DFT results

We ran DFT-PBEsol on In3AgIr2Y3(10-10) surface in P-62m (19.7 Å thin film) and found that its surface energy γ is 1.4 J/m2. We ran AM05 on NiLaSi2(11-20) surface in R-3m (7.8 Å thin film) (remark: doubtful: it includes the strain energy of another functional's geometry) and found that its surface energy γ is 1.4 J/m2. When the (001) surface of Ta2Pd in Fmmm is calculated with DFT-r2SCAN, the surface energy γ is 2.0 J/m2. We ran r2SCAN+rVV10 on Ca2NI(10-14) surface in R-3m and found that its surface energy γ is 0.5 J/m2. We ran r2SCAN+rVV10 on orthorhombic calcium titanate(001) surface in Pnma and found that its surface energy γ is 1.4 J/m2. We ran PET-OMat-S (machine-learned potential) on the (010) surface of Hf6In5Sb in Cmmm (6.6 Å film) and found that its surface energy γ is 1.2 J/m2. We ran DFT-r2SCAN on orthorhombic CoMnSi(101) surface in Pnma and found that its surface energy γ is 1.9 J/m2. We ran DFT-r2SCAN on Ti2Ge3Si(010) surface in Pmma (top layer a half-occupied layer of TiGeSi, then TiGe2) and found that its surface energy γ is 1.8 J/m2. When MoWSe2S2(013) surface in Pmc21 is calculated with r2SCAN+rVV10 (remark: may be polar), the surface energy γ is 1.1 J/m2. When the (102) surface of Zn4O3S in I-42m (ending in Zn over Zn2O3S) is calculated with DFT-r2SCAN, the surface energy γ is 0.8 J/m2. When LaMg4Ba3(110) surface in P4/mmm (11.7 Å thin film) is calculated with HSEsol (remark: doubtful: it includes the strain energy of another functional's geometry), the surface energy γ is 0.5 J/m2. We ran DFT-r2SCAN on Zn2NCl(011) surface in Pna21 and found that its surface energy γ is 0.7 J/m2.